Calculated properties

Q: What does MACE-MPA-0 (machine-learned potential) give for ordered PbZnSe0.5Te1.5 [Pmmm, No. 47]?
A: The unit cell volume (8 atoms) is 232.3 Å³ and the volume per atom is 29.04 Å³.